Q: What does PBEsol+D3(BJ)+SOC give for FrCdCl3 [Pm-3m]?
A: The Hill-averaged Poisson ratio is 0.297, the speed of sound (longitudinal, polycrystalline) is 3.476 km/s, the polycrystalline shear wave velocity is 1.866 km/s and the θD from elastic constants is 205.5 K.

Q: What does PBEsol give for TiGeP2O [Cc]?
A: The Hill-averaged Poisson ratio is 0.148, the speed of sound (longitudinal, polycrystalline) is 3.317 km/s, the polycrystalline shear wave velocity is 2.132 km/s and the θD from elastic constants is 261.2 K.

Task: estimate the HSEsol result for Ta6NiAl [Pm-3].
Answer: Hill-averaged Poisson ratio 0.322, speed of sound (longitudinal, polycrystalline) 4.665 km/s, polycrystalline shear wave velocity 2.389 km/s and θD from elastic constants 313.4 K

Task: estimate the r2SCAN result for Mo2Ta [Fd-3m].
Answer: Hill-averaged Poisson ratio 0.390, speed of sound (longitudinal, polycrystalline) 5.154 km/s, polycrystalline shear wave velocity 2.188 km/s and θD from elastic constants 286.8 K

Task: estimate the PBEsol result for Re3Ta [P2/m].
Answer: Hill-averaged Poisson ratio 0.332, speed of sound (longitudinal, polycrystalline) 5.024 km/s, polycrystalline shear wave velocity 2.519 km/s and θD from elastic constants 339.1 K

Task: estimate the PBEsol result for Au3BaSi [Pm-3m].
Answer: Hill-averaged Poisson ratio 0.404

Q: What does HSE06 give for ordered FrCl0.25Br0.75 [Pm-3m]?
A: The Hill-averaged Poisson ratio is 0.297, the speed of sound (longitudinal, polycrystalline) is 1.942 km/s, the polycrystalline shear wave velocity is 1.044 km/s and the θD from elastic constants is 93.48 K.

Q: What does r2SCAN give for Pd3ScB [Pm-3m] (on the lattice of LaPd3B)?
A: The Hill-averaged Poisson ratio is 0.442.

Task: estimate the HSEsol result for Cr6InP [Pm-3].
Answer: Hill-averaged Poisson ratio 0.280, speed of sound (longitudinal, polycrystalline) 6.560 km/s, polycrystalline shear wave velocity 3.626 km/s and θD from elastic constants 526.5 K

Task: estimate the MACE-MPA-0 (machine-learned potential) result for Cr4TaHf [F-43m].
Answer: Hill-averaged Poisson ratio 0.343, speed of sound (longitudinal, polycrystalline) 5.271 km/s, polycrystalline shear wave velocity 2.579 km/s and θD from elastic constants 353.4 K